* hexagonal SmMgCuAs2 (P6_3mc): r2SCAN meta-GGA ΔEf -0.96 eV/atom
* monoclinic Mg3Br4Cl2 (C2/m): HSE06 with spin-orbit coupling calculated band gap 5.85 eV
* KBeSbF6 (P21): r2SCAN meta-GGA ΔEf -2.96 eV/atom
* Li2PbO3 (C2/c): r2SCAN meta-GGA volumetric mass density 6.98 g/cm3, signed distance to the hull of all other phases (positive above) -36 meV atom⁻¹, cohesive energy per atom 4.00 eV/atom
* HfSiC2 (P-4m2): DFT (PBE) ΔEf -0.02 eV/atom
* trigonal CaAlSi3 (P3m1): r2SCAN meta-GGA net magnetic moment μ 0.00 μB per atom
* ThTe2Br2 (C2/m): r2SCAN+D4 net magnetic moment μ 0.00 μB per atom
* monoclinic Y(AsF6)F2 (P2/m): DFT (PBE) volumetric mass density 2.57 g/cm3, signed distance to the hull of all other phases (positive above) 17 meV atom⁻¹, cohesive energy per atom 4.50 eV/atom